| Formula | Symmetry | Theory | Result |
|---|---|---|---|
| tetragonal Cu3Te2 | P4mm | SevenNet-0 (machine-learned potential) | unit cell volume 99.19 Å³; number of atoms in the cell 5 |
| KNa2AuO2 | Pnnm | HSE06 hybrid DFT | conventional cell volume (Z = 2) 218.7 Å³ |
| rock-salt PbTe | Fm-3m | SCAN | unit cell volume (Z = 4) 272.8 Å³; volume per atom 34.10 Å³ |
| trigonal NdAlSi2 | P-3m1 | MACE-MPA-0 (machine-learned potential) | cell volume 165.8 Å³; number of atoms in the cell 8 |
| Hf3CuBe5 | P-62m | r2SCAN meta-GGA | cell volume V 120.9 Å³; number of formula units Z 1; volume per atom 13.43 Å³ |
| orthorhombic CrTi2O5 | Cmcm | r²SCAN+U | conventional cell volume 364.8 Å³; number of atoms in the cell 32 |
| rhombohedral LuAlO3 | R3c | HSE06 hybrid DFT | unit cell volume (hexagonal axes) 301.2 Å³; number of formula units Z 6 |
| tetragonal Ru5Cu2Al7 | P4/mmm | PET-OMat-S (machine-learned potential) | unit-cell volume (14 atoms) 188.9 Å³ |
| monoclinic Sr3Ni4Zn2 | C2/m | r2SCAN meta-GGA | volume of the conventional unit cell (18 atoms) 369.4 Å³; volume per atom 20.52 Å³ |
| tetragonal LiFeP | P4/nmm | DFT-LDA | volume of the conventional unit cell 75.41 Å³; number of formula units Z 2 |
| cubic Zn2Mo3O8 | P213 | r2SCAN meta-GGA | unit cell volume (52 atoms) 602.2 Å³; volume per atom 11.58 Å³ |
| B2SbP | Pmc21 | HSE06 hybrid DFT | volume of the unit cell 115.3 Å³; number of formula units Z 2; volume per atom 14.42 Å³ |
| trigonal InNi8CuSn2 | P3m1 | HISS | unit-cell volume 150.8 Å³; number of atoms in the cell 12; volume per atom 12.56 Å³ |
| RbNbS3 | Cmc21 | r2SCAN meta-GGA | cell volume 536.0 Å³; number of atoms in the cell 20 |
| orthorhombic KLuInF7 | Amm2 | r2SCAN meta-GGA | cell volume V 310.4 Å³; number of formula units Z 2; volume per atom 15.52 Å³ |
| tetragonal CaPtF4 | I4/mcm | r2SCAN meta-GGA | unit cell volume (24 atoms) 328.8 Å³ |